DFT results

formula	symmetry	theory	formation enthalpy [eV atom⁻¹]
InZr2SiN5	Cm, monoclinic	r²SCAN	-1.2